{"formula": "Ba4RhSbO8", "sg": "#65", "case": "antimony vacancy defect", "xc": "HSE06", "remark": "further charges may be stable", "ε(4-/-) − E_v [eV]": 1.60, "E_c − ε(4-/-) [eV]": 0.25}
{"formula": "Mo3Rh2Co", "sg": "P-6m2", "case": "at 8 GPa", "xc": "SCAN", "magnetic moment [μB/atom]": 0.13}